Simulation summary

Task: estimate the r2SCAN meta-GGA result for PtIrNi2 (space group #123).
Answer: magnon bandwidth 194 meV

Q: What does r2SCAN meta-GGA give for CoMnTi2 (space group #225)?
A: The magnon bandwidth is 261 meV.

Task: estimate the r2SCAN meta-GGA result for Ir5RhMg2B2 (space group #127).
Answer: magnon bandwidth 235 meV

Task: estimate the r2SCAN meta-GGA result for FeMnTiSb (space group #216).
Answer: magnon bandwidth 1170 meV

Task: estimate the r2SCAN meta-GGA result for tau-boride Ni21B6Sb2.
Answer: magnon bandwidth 48 meV